NbSi<sub>8</sub>Ti<sub>2</sub>V in C222, No. 21
functional: GGA-PBEsol
remark: doubtful: it includes the strain energy of another functional's geometry
alloy formation enthalpy from the F222 parent compounds TiVSi<sub>4</sub> and TiNbSi<sub>4</sub>: 2.082 meV per atom